Simulation summary

ZrSiO4 (Cmmm) was studied in GGA-PBEsol, where its unit cell volume equals 123.5 Å³ and its number of formula units Z equals 2. Zr3GaN (Cmcm) was studied in MACE-MPA-0 (machine-learned potential), where its cell volume V (Z = 4) equals 340.1 Å³. YScN2 (P3m1) was studied in PET-MAD-S 1.6 (machine-learned potential), where its unit cell volume equals 155.9 Å³, its number of formula units Z equals 3 and its volume per atom equals 12.99 Å³. Within r²SCAN, fcc Sr is found to have a volume of the conventional unit cell (4 atoms) of 226.7 Å³ and a volume per atom of 56.67 Å³.